{"compound": "Zr5Si2Bi2(1 0 0) surface", "space_group": "Cmce", "method": "the study of adsorption in BEEF-vdW (on RPBE's structures)", "standard deviation of the hydrogen adsorption energy over the BEEF-vdW ensemble [eV]": 0.12}